Calculated properties

* HfNi$_{2}$Si$_{2}$ (I4/mmm), uniaxial strain ε = +0.75% along [100]: r2SCAN density of states within about 0.2 eV of the Fermi energy 0.479 states/eV per atom, strain-induced change in total energy 0.375 meV/atom, uniaxial stress (+ tensile, − compressive) 1.383 GPa